TiCuAl$_{2}$ in P4/mmm; DFT-PBEsol; lowest optical phonon at the zone centre (negative if imaginary) 156.7 cm⁻¹; resistivity from phonons at 300 K (in the basal plane) 16.72 μΩ cm; resistivity from phonons at 300 K (along c) 25.75 μΩ cm; electron-phonon coupling constant λ 0.374; electrons' mean free path at 300 K 6.487 nm
Ta$_{2}$O$_{4}$(TeO$_{3}$) in C2; DFT-HSE06; theoretical band gap 4.13 eV
TiMoH$_{4}$ in P4/mmm; DFT-PBEsol; phonon-limited resistivity at 300 K along the best direction 15.94 μΩ cm; ratio of the highest to the lowest resistivity by direction 1.82; phonon-limited resistivity at 77 K by Ziman's formula 2.19 μΩ cm; rise of the phonon-limited resistivity with temperature at 300 K 0.39 % per K; Drude lifetime of the electrons at 300 K 10.1 fs; plasma energy in PBEsol 5.07 eV
SnP2S6 in R3; DFT-HSE06; volume 26.0 Å³ per atom
WC-type CrC; DFT-PBE; bulk modulus 344 GPa
LaHTe in P$\bar{6}$m2; the RPA on formation and cohesion (on PBE's orbitals); formation energy by the RPA -1.40 eV per atom
ScFeCoSi$_{2}$ in I$\bar{4}$m2; r2SCAN, from the optical spectrum; plasma energy of the free electrons 4.43 eV
AuRhS2 in R-3m; HSE06, on the structure from r2SCAN; electronic permittivity in HSE06 10.13
HgF$_{3}$ in Ibam; r2SCAN+U; density 5.49 g/cm³; states at Fermi level 0.19 per eV per atom
CdCN$_{2}$ in R$\bar{3}$m; DFT-PBE; energy of formation 0.11 eV per atom
KH4F5 in C2221; r2SCAN+rVV10; density 1.85 g/cm³; energy above competing phases 29 meV/atom; cohesive energy 3.47 eV/atom [experiment: KH4F5 (scheelite type, I41/a): density 1.7 g/cm³ (single crystal, X-ray density, single-crystal X-ray diffraction)]
ZrRhGa in P$\bar{6}$2m; DFT-r2SCAN; density 8.65 g/cm³; cohesive energy 5.55 eV/atom; states at Fermi level 0.59 per eV per atom
AgInHfBr$_{6}$ in R3; vdW-DF-cx; theoretical least direct gap 2.14 eV
MoSn2S6 in C2/m, sheet, 1 layer; vdW-DF; cleavage energy 0.32 J/m²
Rb$_{2}$TiWO$_{6}$ in R3m; DFT-r2SCAN; density 6.30 g/cm³; energy above competing phases 110 meV/atom; cohesive energy 5.67 eV/atom
Mn6FeOsIr2 in I41md; DFT-r2SCAN; energy of formation -0.24 eV per atom
InS in C2/m; PET-OMAD-S+D3(BJ) (machine-learned potential); bulk modulus 57 GPa
Mo in Im-3m, +1% uniaxial strain along [111]; DFT-PBEsol; lattice constant a 3.133 Å; density 10.37 g/cm³; mean distance to the nearest neighbour 2.705 Å; shortest distance from Mo to its first shell of neighbours 2.705 Å; longest distance from Mo to its first shell of neighbours 2.737 Å; mean transverse strain -0.324 % [experiment: unstrained Mo (Im-3m): density 10 g/cm³ (rounded to integer); unstrained Mo (bcc, Im-3m): a = 3.147 Å (298 K)]
hcp La, under biaxial strain of -0.75% in the (10$\bar{1}$0) plane; DFT-PBEsol (remark: doubtful); mean Fermi velocity 3.392 10⁵ m/s
ordered Si$_{0.5}$Ge$_{0.5}$ in P$\bar{6}$m2, under biaxial strain of -2.4% in the (10$\bar{1}$0) plane; GFN1-xTB (tight binding); theoretical band gap 0.00 eV [experiment: Si0.5Ge0.5 (alloy, amorphous): optical gap 1.45 eV (film, hydrogenated a-Si,Ge:H, about 50 at.% Ge, glow discharge, Tauc plot)]
La2Pt3Pb2Bi2 in P-4m2; r2SCAN+rVV10; shear modulus 26 GPa; Young's modulus 71 GPa
In$_{4}$Se$_{5}$ in Pm; DFT-r2SCAN; density 4.96 g/cm³; cohesive energy 3.05 eV/atom
Li2SeBr6 in R-3; r2SCAN+rVV10; density 4.10 g/cm³; energy above competing phases -7 meV/atom; cohesive energy 2.51 eV/atom
HfSiC$_{2}$ in P3m1, under uniaxial strain of -1.6% in the [1$\bar{1}$00] direction; DFT-r2SCAN; mean electron mass 0.34 electron masses
B2 MgLa, under uniaxial strain of -2% in the [001] direction; DFT-PBEsol; resistivity times mean free path, ρλ (in the basal plane) 14.20 10⁻¹⁶ Ω m²; resistivity times mean free path, ρλ (along c) 14.08 10⁻¹⁶ Ω m²; energy relative to the unstrained cell 0.772 meV/atom; uniaxial stress, positive in tension -0.452 GPa
K$_{3}$CoO$_{2}$(O$_{2}$) in Pmmm; DFT-HSE06; theoretical band gap 1.26 eV
Sn$_{2}$OBrF in C2/m; rev-vdW-DF2; net moment 0.00 μB per atom
Na2Cd2O3 in C2; DFT-r2SCAN; density 5.19 g/cm³; energy above competing phases 62 meV/atom; cohesive energy 3.10 eV/atom
Sc2Mo in I4/mmm; DFT-r2SCAN; energy of formation 0.21 eV per atom
RbYS$_{2}$ in R$\bar{3}$m, under biaxial strain of -3% in the (0001) plane; DFT-PBEsol; bulk modulus 54 GPa
Ni(NH3)2I2 in Imm2; r2SCAN+rVV10; energy of formation -0.41 eV per atom [experiment: Ni(NH3)2I2 (phase not stated): formation enthalpy -350 kJ/mol (single crystal)]
Rb$_{6}$Fe$_{2}$Ge$_{5}$As$_{7}$ in Cm; DFT-r2SCAN; density 4.54 g/cm³; energy above competing phases 85 meV/atom; cohesive energy 3.00 eV/atom